Computed values

TiClF (P63/mmc) by hybrid DFT (HSE06) (remark: another spin order may be lower) => magnetic moment 1.06 μB/formula unit
NaSr₂YMg₈N₈ (C2/m) by DFT (r2SCAN) => magnetic moment 0.00 μB/formula unit
α-sodium ferrite (R-3m) by r²SCAN+SOC (remark: not the ground state) => net moment per formula unit 5.00 μB
α-sodium iridate by DFT-PBE => total magnetic moment 1.00 μB per formula unit
TiCo₂Al (P4/mmm) by PBE+D2 (remark: another spin order may be lower) => magnetic moment per formula unit 0.83 μB
Ru₅CoNi₂ (I4/mmm) by OFR2 (remark: another spin order may be lower) => magnetic moment per formula unit 1.82 μB
HfAuMn (I4mm) by DFT-PBEsol (remark: not the ground state) => total magnetic moment 0.00 μB/formula unit
Cs₃AuI₂ (I4/mmm) by r²SCAN+rVV10 => magnetic moment 0.00 μB/formula unit
NaCl-type ruthenium monohydride by r²SCAN+rVV10 => magnetic moment per formula unit 0.00 μB
KVOS (Pmm2) by DFT-PBEsol (remark: another spin order may be lower) => magnetic moment 2.0 μB per formula unit
Mn3Fe3(PO4)4 (P21) by DFT (r2SCAN) (remark: the magnetic order is undecided) => magnetic moment per formula unit 1.00 μB
cubic cesium manganese trifluoride (Pm-3m) by DFT-PBEsol => total magnetic moment per formula unit 0.00 μB
Co₈Rh (I4/mmm) by DFT (r2SCAN) => total spin moment 15.92 μB per formula unit
Ca₂Mg₃Al (P6₃/mmc) by DFT (r2SCAN) => total magnetic moment 0.00 μB/formula unit
LiLuGa₄ (P-6m2) by DFT (r2SCAN) => total spin moment per formula unit 0.00 μB
CrPd₂ (Fmmm) by rSCAN => total magnetic moment 0.00 μB/formula unit
Sr12Mn6O23 (P-1) by r²SCAN+U (remark: the magnetic order is undecided) => magnetic moment per formula unit 0.00 μB
LaIn₃O₆ (P2₁2₁2₁) by DFT (r2SCAN) => total spin moment per formula unit 0.00 μB
HoAg₂BiTe₄ (Pm) by DFT (r2SCAN) (remark: 4f moments left out) => total magnetic moment 0.00 μB per formula unit
ScV₂O₆ (Cm) by r²SCAN+U => total magnetic moment per formula unit 0.00 μ_B
SrZnSnSe₄ (Fdd2) by r²SCAN+rVV10 => total spin moment 0.00 μB/formula unit
NdGa₃(BO₃)₄ (neodymium gallium borate) (R3) by r²SCAN+rVV10 (remark: 4f moments left out) => magnetic moment 0.00 μB per formula unit
LiIr2Sn2Ge2 (R-3m) by DFT (r2SCAN) => total spin moment 0.00 μB per formula unit
ErPt₅ (Cmmm) by DFT-PBEsol (remark: another spin order may be lower) => net magnetic moment 2.61 μB per formula unit